## Ta7P4 [C2/m, monoclinic]
r2SCAN results
mean Bader charge on tantalum atoms: 0.94 e
mean Bader charge on phosphorus atoms: -1.65 e